Simulation summary

trigonal SrZrRuO6 in P-31c, 99Ru Mössbauer resonance / r2SCAN / Ru IS vs. Ru metal 0.28 mm/s / Mössbauer quadrupole coupling of ruthenium -0.25 mm/s / principal EFG component V_zz at the Ru site -3.22 ×10²¹ V/m² / η of the EFG at Ru 0.00
tetragonal LaRu2Ge2B in P4/mmm, 99Ru Mössbauer resonance / r2SCAN / Ru IS vs. Ru metal -0.43 mm/s / Mössbauer quadrupole coupling of ruthenium 0.36 mm/s / principal EFG component V_zz at the Ru site 4.70 ×10²¹ V/m² / η of the EFG at Ru 0.17
tetragonal Ba2RuO5 in P4/mmm, 99Ru Mössbauer resonance / r2SCAN / Ru IS vs. Ru metal 0.30 mm/s / Mössbauer quadrupole coupling of ruthenium -0.09 mm/s / principal EFG component V_zz at the Ru site -1.16 ×10²¹ V/m² / η of the EFG at Ru 0.00
orthorhombic La3Ru2Pd2Ge4 in Immm, 99Ru Mössbauer resonance / r2SCAN / Ru IS vs. Ru metal -0.40 mm/s / Mössbauer quadrupole coupling of ruthenium 0.67 mm/s / principal EFG component V_zz at the Ru site 8.66 ×10²¹ V/m² / η of the EFG at Ru 0.11